DFT results

| crystal | symmetry | case | method | result | experiment |
|---|---|---|---|---|---|
| film of CdTe (110) on YScO3 (001) | - | - | r²SCAN+rVV10 | work of interfacial separation 0.631 J m-2; shortest film–substrate distance 2.22 Å; interface dipole potential 0.617 eV | - |
| tetragonal TlS | I4/mcm | on the r2SCAN+rVV10 structure | PBE0 | theoretical direct band gap 2.11 eV | TlS (TlS II, α-NaFeO2 type, R-3m): optical gap = 1.0 eV (298 K, metastable high-pressure phase, measured at ambient pressure; approximate, ±0.1 eV, optical absorption) |
| orthorhombic ScHf2NiIr2Al3 | Amm2 | - | r2SCAN | NN Ni–Al separation 2.43 Å; NN Ir–Al separation 2.71 Å; NN Hf–Ir separation 2.73 Å; NN Sc–Ir separation 2.78 Å | - |
| Th2AsON | P3m1 | - | HSE06 | theoretical direct band gap 1.72 eV | - |
| tetragonal CaAuPdGe2 | I-4m2 | - | SG4 | volume 19 Å^3/atom | - |
| Al2(CN2)3 | R-3c | at 300 K | r2SCAN | percentage ratio of third-order to harmonic forces under classical thermal sampling 13; percentage of the inverse lifetime of heat-carrying phonons due to four-phonon collisions 16; Wigner coherence term as a percentage of total κ_L 5 | - |
| (Ga0.9375Lu0.0625)2O3 | C2/m | random substitutional alloy | HSE06 | bandgap calculated with spin–orbit coupling (SOC) 4.10 eV; theoretical direct band gap 4.29 eV | - |
| monoclinic Ba2Ge2Si | C2/m | - | r2SCAN | λ_dip (reflectance) 550 nm; reflectance at the dip minimum 38 % | - |
| hexagonal Mg3PdAl3Ge2 | P-62m | - | MACE-MPA-0 (machine-learned potential) | bulk modulus B 78 GPa | - |
| orthorhombic ErMn2B6 | Immm | - | r2SCAN | bulk modulus B 211 GPa | - |
| rhombohedral BiMg2InO6 | R3 | - | r2SCAN | hole Fröhlich mass 3.5 m0; electron effective mass in the Fröhlich model 0.35 m0 | - |
| C4H10NO5Re | Pca21 | at 2 GPa | HSE06+D3 | theoretical VBM–CBM gap 5.2 eV | - |